First-principles data

crystal	space group	method	volume of the unit cell [Å³]	number of atoms in the cell
FeIr7	Fm-3m	DFT (r2SCAN)	449.0	32